Simulation summary

rhombohedral GaCr3VSe8 in R3m | r²SCAN | avg. Bader charge (Ga) 1.07 e | avg. Bader charge (Cr) 1.25 e | avg. Bader charge (V) 1.41 e | avg. Bader charge (Se) -0.78 e
tetragonal Ni5Pt3 in P4/mmm | r²SCAN | shear modulus G 94.1 GPa | E 248 GPa | transverse contraction ratio 0.32 | mass per unit volume 14.6 g/cm3 | B 226 GPa | elastic anisotropy (universal index) 1.0
stannite copper zinc germanium selenide in I-42m, (101) slab, top layer a half-occupied layer of Zn, then Se | r²SCAN | direction-averaged surface stress (tensile positive) -0.3 N/m
hexagonal CaTa4O11 in P6322, negative charge carriers (e⁻) | HSE06+SOC | thermoelectric power at 300 K and a carrier density of 1e+18 cm⁻³ -642 μV K⁻¹ | thermoelectric power at 300 K and a carrier density of 1e+19 cm⁻³ -444 μV K⁻¹ | thermoelectric power at 300 K and a carrier density of 1e+20 cm⁻³ -254 μV K⁻¹ | thermoelectric power at 300 K and a carrier density of 1e+21 cm⁻³ -93 μV K⁻¹
monoclinic Zr2In in C2/m | r²SCAN | nearest-neighbour spacing d(Zr–Zr) 3.08 angstrom | Zr–In nearest-neighbor distance 3.09 angstrom
Ba2Mg4In3Sn in P-4m2 | r²SCAN | bare plasma frequency ωpl 4.08 eV | Fermi-surface rms average of vF 6.18 ×10⁵ m/s | ρλ 19.4 ×10⁻¹⁶ Ω m² | smallest principal plasma frequency 2.77 eV | maximum Drude plasma frequency 4.59 eV | resistivity scaling figure of merit ρλ for the best axis 15.5 ×10⁻¹⁶ Ω m²
eta-Mo3Ni3C | r²SCAN | density of electronic states at εF 1.10 per eV per atom
CuFeRh4Se8 in F-43m | r2SCAN+SOC | magnetocrystalline anisotropy constant -0.060 MJ/m³ | E_MAE -0.10 meV per magnetic atom